Calculated properties

Task: estimate the DFT (r2SCAN) result for HP-Bi2O3.
Answer: largest longitudinal component of the piezoelectric stress tensor in any direction 1.44 C m⁻², max. longitudinal piezo coefficient d 21.1 pC/N, highest piezoelectric d constant for shear deformation 39.9 pC/N, magnitude of dh 1.0 pC/N, longitudinal piezoelectric g constant maximised over direction 53.7 mV m/N and max. coupling kt² 5.7 %

Q: What does r²SCAN and HSE06 give for Be1 Cr1 La3 S7 [P63]?
A: The largest longitudinal component of the piezoelectric stress tensor in any direction is 1.15 C m⁻², the max. longitudinal piezo coefficient d is 20.5 pC/N, the highest piezoelectric d constant for shear deformation is 21.6 pC/N, the magnitude of dh is 8.0 pC/N, the longitudinal piezoelectric g constant maximised over direction is 114 mV m/N and the max. coupling kt² is 9.4 %.

Q: What does DFT (r2SCAN) give for HgBeS2 [I-42d]?
A: The largest longitudinal component of the piezoelectric stress tensor in any direction is 0.31 C m⁻², the max. longitudinal piezo coefficient d is 3.5 pC/N, the highest piezoelectric d constant for shear deformation is 8.1 pC/N, the magnitude of dh is 0.0 pC/N, the longitudinal piezoelectric g constant maximised over direction is 26.3 mV m/N and the max. coupling kt² is 0.5 %.

Task: estimate the DFT (r2SCAN) result for Hg1 Mg1 S2 [Pmc21].
Answer: largest longitudinal component of the piezoelectric stress tensor in any direction 0.50 C m⁻², max. longitudinal piezo coefficient d 10.7 pC/N, highest piezoelectric d constant for shear deformation 22.1 pC/N, magnitude of dh 1.6 pC/N, longitudinal piezoelectric g constant maximised over direction 91.9 mV m/N and max. coupling kt² 2.4 %

Task: estimate the DFT (r2SCAN) result for LiNbO3-type MgSnO3.
Answer: largest longitudinal component of the piezoelectric stress tensor in any direction 0.44 C m⁻², max. longitudinal piezo coefficient d 1.1 pC/N, highest piezoelectric d constant for shear deformation 1.3 pC/N, magnitude of dh 2.2 pC/N, longitudinal piezoelectric g constant maximised over direction 10.2 mV m/N and max. coupling kt² 0.6 %

Q: What does r²SCAN+U and HSE06 give for Al1 Fe1 O5 Ti1 [Cmc21]?
A: The largest longitudinal component of the piezoelectric stress tensor in any direction is 0.14 C m⁻², the max. longitudinal piezo coefficient d is 0.9 pC/N, the highest piezoelectric d constant for shear deformation is 3.5 pC/N, the magnitude of dh is 0.0 pC/N, the longitudinal piezoelectric g constant maximised over direction is 6.3 mV m/N and the max. coupling kt² is 0.0 %.

Task: estimate the r²SCAN+U and HSE06 result for Cr5 Mg1 S8 [I-4m2].
Answer: largest longitudinal component of the piezoelectric stress tensor in any direction 0.13 C m⁻², max. longitudinal piezo coefficient d 1.5 pC/N, highest piezoelectric d constant for shear deformation 5.9 pC/N, magnitude of dh 0.0 pC/N, longitudinal piezoelectric g constant maximised over direction 15.6 mV m/N and max. coupling kt² 0.1 %

Task: estimate the DFT (r2SCAN) result for Al1 Cu1 Mg2 Se4 [I-42m].
Answer: largest longitudinal component of the piezoelectric stress tensor in any direction 0.20 C m⁻², max. longitudinal piezo coefficient d 3.4 pC/N, highest piezoelectric d constant for shear deformation 7.2 pC/N, magnitude of dh 0.0 pC/N, longitudinal piezoelectric g constant maximised over direction 49.8 mV m/N and max. coupling kt² 0.6 %

Q: What does r²SCAN+rVV10 and r²SCAN give for As2 Si1 Sr1 [I-42d]?
A: The largest longitudinal component of the piezoelectric stress tensor in any direction is 0.92 C m⁻², the max. longitudinal piezo coefficient d is 26.5 pC/N, the highest piezoelectric d constant for shear deformation is 109 pC/N, the magnitude of dh is 0.0 pC/N, the longitudinal piezoelectric g constant maximised over direction is 135 mV m/N and the max. coupling kt² is 7.1 %.

Q: What does r²SCAN+rVV10 and r²SCAN give for CdC2H3PO3·H2O [Pmn21]?
A: The largest longitudinal component of the piezoelectric stress tensor in any direction is 0.57 C m⁻², the magnitude of dh is 13.9 pC/N, the longitudinal piezoelectric g constant maximised over direction is 318 mV m/N, the max. coupling kt² is 9.0 %, the square of the largest thickness-shear coupling factor k is 26.8 % and the maximum effective transverse piezoelectric coefficient e31,f is 0.74 C m⁻².

Q: What does r²SCAN+rVV10 and r²SCAN give for Ca1 La1 P1 Te1 [R3m]?
A: The largest longitudinal component of the piezoelectric stress tensor in any direction is 0.22 C m⁻², the max. longitudinal piezo coefficient d is 2.5 pC/N, the highest piezoelectric d constant for shear deformation is 4.3 pC/N, the magnitude of dh is 0.1 pC/N, the longitudinal piezoelectric g constant maximised over direction is 19.2 mV m/N and the max. coupling kt² is 0.2 %.

Q: What does DFT (r2SCAN) give for Cr1 O6 Y2 [I-42m]?
A: The largest longitudinal component of the piezoelectric stress tensor in any direction is 0.80 C m⁻², the magnitude of dh is 0.0 pC/N, the longitudinal piezoelectric g constant maximised over direction is 245 mV m/N, the max. coupling kt² is 3.2 % and the maximum effective transverse piezoelectric coefficient e31,f is 2.09 C m⁻².